| Crystal | Space group | System | Functional | Remark | Result |
|---|---|---|---|---|---|
| Nd$_2$MoO$_{10}$Se$_2$ | P$\bar{1}$ | at T = 600 K | DFT (r2SCAN) | - | phonon thermal conductivity in the a direction inside one 100 nm grain 1.4 W/m·K; phonon thermal conductivity in the b direction inside one 100 nm grain 1.5 W/m·K; intragranular κ$_{lat}$ along the c axis (grain size 100 nm) 1.2 W/m·K |
| C$_4$H$_2$Ag$_2$O$_4$ | P2$_1$/c | - | r2SCAN+rVV10 | - | nearest-neighbour bond length d(H–C) 1.09 Å; nearest-neighbour bond length d(C–O) 1.26 Å; nearest-neighbour bond length d(Ag–O) 2.19 Å; nearest-neighbour bond length d(Ag–C) 2.32 Å |
| CuHg2GaTe4 | I-42m | - | r2SCAN+rVV10 | - | K/G 2.68; longitudinal sound velocity 3.23 km/s; speed of sound (transverse waves) 1.61 km/s; Debye velocity 1.81 km/s; Debye characteristic temperature 172 K; glass limit of κ$_{lat}$ 0.37 W/m·K |
| IrCs$_4$O$_4$ | C2/m | at T = 300 K | DFT (r2SCAN) | - | cubic force at classical thermal amplitudes (% of harmonic) 24; four-phonon scattering as a percentage of all scattering of heat-carrying phonons 14; percentage of κ$_{lat}$ carried by phonon coherences 15 |
| hexagonal Ho(10$\bar{1}$1)/cubic RhSi(100) interface | - | - | r2SCAN+rVV10 | - | ideal work of separation (W$_{sep}$) 3.47 J/m²; shortest interatomic distance across the interface 2.70 Å; contact potential difference Φ(Ho) − Φ(RhSi) -1.26 eV |
| CdBH5 | C2/c | -1% biaxial strain in the (001) plane | SOGGA | - | theoretical direct band gap 2.280 eV |
| GaNbRh$_2$ | P4/mmm | - | DFT (r2SCAN) | - | nearest-neighbour bond length d(Rh–Ga) 2.58 Å; nearest-neighbour bond length d(Rh–Nb) 2.80 Å |
| Pt$_2$Ni$_5$ | C2/m | - | DFT (r2SCAN) | metallic, and in good metals electrons carry most of the heat | K/G 2.49; longitudinal sound velocity 5.06 km/s; speed of sound (transverse waves) 2.59 km/s; Debye velocity 2.90 km/s; Debye characteristic temperature 376 K; glass limit of κ$_{lat}$ 1.1 W/m·K |
| RhAgK$_2$Br$_6$ | P$\bar{3}$m1 | - | r2SCAN+rVV10 | - | theoretical minimum direct energy gap 1.34 eV |
| MnV$_3$P$_4$O$_{16}$ | Pm | (011) facet, O termination above O, P, 2 O and V | DFT (r2SCAN) | - | WF 6.15 eV |
| AcSb | Fm$\bar{3}$m | - | r2SCAN+rVV10 | - | N(E$_F$) including spin-orbit coupling 0.04 per eV per atom |
| Bi$_6$Rh$_7$La$_4$ | Im$\bar{3}$m | - | DFT (r2SCAN) | - | Fermi-level DOS projected onto La 5d orbitals (per eV per La atom) 0.47; Fermi-level DOS projected onto La 4f orbitals (per eV per La atom) 0.037; Fermi-level DOS projected onto Rh 4d orbitals (per eV per Rh atom) 0.81; Fermi-level DOS projected onto Bi 6s orbitals (per eV per Bi atom) 0.041; Fermi-level DOS projected onto Bi 6p orbitals (per eV per Bi atom) 0.34 |
| C6H6AgClO4 | Cmcm | - | r2SCAN+rVV10 | - | convex hull distance ΔE$_{hull}$ 669 meV atom⁻¹; cohesive energy per atom 4.29 eV per atom; density ρ 2.68 g/cm³ |
| PtY$_3$Rb$_3$O$_8$ | R$\bar{3}$m | - | r2SCAN+SOC | - | valence-band spin splitting 0.00 meV; valence-band spin-splitting constant 0.00 eV Å; spin-orbit-induced spin splitting in the conduction band 0.00 meV; coefficient α of the linear-in-k spin splitting in the conduction band 0.00 eV Å |
| Zr2Fe3Ge | P63/mmc | (0001) surface, ending in Zr over 3 Fe | DFT (r2SCAN) | - | WF 2.64 eV |
| ScAlSn | I4/mmm | - | DFT (LDA) | - | near-Fermi-level density of states (DOS, window half-width ≈ 0.2 eV) 0.448 states/eV per atom |
| AgZn2AlTe4 | I-42m | - | r2SCAN+rVV10 | - | 298 K rms displacement ⟨u_c²⟩^(1/2) of tellurium atoms 0.113 Å; rms thermal displacement of Te atoms normal to the c axis at 298 K 0.111 Å |
| CsCl-type neptunium arsenide | Pm$\bar{3}$m | - | DFT (r2SCAN) | - | saturation magnetization 1.01 T; spin polarization of the density of states at the Fermi level 96 % |
| VSnCrO$_6$ | P4$_2$nm | - | r2SCAN+U | - | convex hull distance ΔE$_{hull}$ 92 meV atom⁻¹; density ρ 5.56 g/cm³; formation energy with SOC -2.139 eV per atom |
| Sr3P14 | P21/c | S on P's site, site 4e at 0.43 0.55 0.82 | r2SCAN with HSE06 band edges | further charges may be stable | zero-phonon line for hole capture in charge state 0 1.51 eV; Franck–Condon shift for hole capture at charge 0 0.70 eV; average phonon energy ⟨ħω⟩ for hole trapping at a defect of charge 0 16 meV; S (Huang–Rhys, lower bound) for h⁺ capture at q = 0 43.6; classical barrier height E$_b$ for nonradiative h⁺ capture at q = 0 0.24 eV; vertical emission energy for radiative hole capture by the 0 state 0.81 eV |
| CoY$_6$S$_4$ | Cmcm | - | DFT (r2SCAN) | - | Drude plasma energy ħΩ_p 2.33 eV; Fermi-surface rms average of v$_F$ 3.41 ×10⁵ m/s; electrical resistivity times electron MFP 33.5 ×10⁻¹⁶ Ω m²; ħω_p,min 2.01 eV; ω$_p$,max 2.57 eV; ρ$_{0λ}$ along the best axis 27.8 ×10⁻¹⁶ Ω m² |
| Bi$_4$B$_4$O$_{14}$ | P$\bar{1}$ | - | hybrid DFT (HSE06) | - | largest absolute integrated magnetization in any O atomic sphere 0.56 μ_B |
| PaCe$_2$S$_6$ | Immm | - | DFT (r2SCAN) | - | mean Bader atomic volume of cerium 18.8 Å^3; mean Bader atomic volume of protactinium 18.5 Å^3; mean Bader atomic volume of sulfur 26.1 Å^3 |
| IrMgLi$_2$O$_4$ | P2/m | - | hybrid DFT (HSE06) | - | largest absolute integrated magnetization in any Ir atomic sphere 0.51 μ_B |
| VRaRbS$_4$ | P2$_1$/m | - | r2SCAN+rVV10 | - | theoretical E$_g$ 1.82 eV |
| MnCdKCl$_5$ | C2/c | - | r2SCAN+U+rVV10 | - | magnetization M 0.00 Bohr magnetons per atom |
| CrCuSrS$_3$ | Cmcm | at T = 300 K | DFT (r2SCAN) | - | κ-weighted median phonon group velocity for transport along the most conductive direction 2.3 km/s; median phonon scattering time for heat-carrying modes in the direction of best heat conduction 5.7 ps |
| monoclinic yttrium oxytungstate | - | free holes | r2SCAN+SOC | The holes are so heavy that they may hop rather than move in bands, which the calculation assumes | (PF/τ)_max (600 K) 12 ×10¹⁰ W/(m K² s); (PF/τ)_max (900 K) 12 ×10¹⁰ W/(m K² s) |
| HfGeS | P4/nmm | - | r2SCAN, from the optical spectrum | - | free-carrier plasma frequency ω$_p$ 3.17 eV |
| PtCa$_6$Sr$_2$ | Fm$\bar{3}$m | - | DFT (r2SCAN) | - | shear elastic modulus 9.6 GPa; elastic modulus 24.3 GPa; Poisson's ratio ν 0.27; density ρ 2.70 g/cm³; B 17.7 GPa; A^U 1.3 |
| Se$_2$S | C2 | at T = 300 K | r2SCAN+rVV10 | - | phonon thermal conductivity in the a direction inside one 100 nm grain 0.78 W/m·K; phonon thermal conductivity in the b direction inside one 100 nm grain 0.60 W/m·K; intragranular κ$_{lat}$ along the c axis (grain size 100 nm) 3.1 W/m·K |
| Tl2Ni3F8 | C2/m | - | r2SCAN+U | - | convex hull distance ΔE$_{hull}$ 33 meV atom⁻¹; density ρ 5.89 g/cm³; formation energy with SOC -2.144 eV per atom |